First-principles data

HfSnO$_4$ (Cmmm), temp. 300 K by DFT-r2SCAN -> lattice thermal conductivity 33 W/(m K), isotopically pure lattice thermal conductivity 34 W/(m K), lattice thermal conductivity in 100 nm grains 18 W/(m K), lattice thermal diffusivity 13 mm²/s, isochoric heat capacity 2.54 MJ/(m³ K), heat capacity weighted anharmonic linewidth percent of frequency 1.0
Ca$_3$PtIn$_3$Sn$_2$ (P$\bar{6}$2m) by DFT-r2SCAN -> electrons per atom (filled shells, Pt 5d) 9.1, band centre from the Fermi level (filled shells, Pt 5d) -2.99 eV, electrons per atom (filled shells, In 5s) 1.2, band centre from the Fermi level (filled shells, In 5s) -5.70 eV, electrons per atom (filled shells, In 5p) 2.4, band centre from the Fermi level (filled shells, In 5p) -2.91 eV
Ni$_8$AgAu (P2/m) by DFT-HSE06 (remark: doubtful: the cell isn't fully relaxed) -> energy of formation 0.01 eV per atom
AgF (P63/mmc) by DFT-r2SCAN -> electrons per atom (filled shells, Ag 4d) 9.9, band centre from the valence band top (filled shells, Ag 4d) -1.29 eV, electrons per atom (filled shells, F 2p) 5.7, band centre from the valence band top (filled shells, F 2p) -4.13 eV
HfTiO4 (I41/a), electrons by HSE06 + spin-orbit coupling -> highest power factor over relaxation time (300 K) 22 ×10¹⁰ W/(m K² s), highest power factor over relaxation time (600 K) 38 ×10¹⁰ W/(m K² s), highest power factor over relaxation time (900 K) 42 ×10¹⁰ W/(m K² s)
Rb$_2$BeF$_4$ (Pnma) by DFT-r2SCAN -> mean on site force constant (Rb) 43 N/m, mean on site force constant (Be) 308 N/m, mean on site force constant (F) 118 N/m
NiRhIr (C2/m) by DFT-r2SCAN -> magnetisation 0.31 T, spin polarisation at Fermi level -10 %
Rh$_2$PtZn$_4$ (I4/mmm) by DFT-r2SCAN -> bulk modulus 164 GPa
NbW$_3$S$_3$Se$_5$ (P3m1), -1% (0001) biaxial strain by r2SCAN+D3(BJ) -> strain normal to the (0001) plane 0.387 %
Al$_3$BN$_2$P$_2$ (Cm) by optB88-vdW -> mean electron mass 0.50 electron masses
Pr$_2$Cd$_3$Sb$_4$ (Pc) by r2SCAN+rVV10 -> energy of formation -0.67 eV per atom
AgGa2O2(AsO4) (C2/c) by DFT-r2SCAN -> field gradient Vzz (Ag) -8.47 ×10²¹ V/m², field gradient's asymmetry (Ag) 0.79, field gradient Vzz (Ga) -4.55 ×10²¹ V/m², field gradient's asymmetry (Ga) 0.61, quadrupole coupling size (Ga) 18.8 MHz, highest NQR line (Ga) 9.98 MHz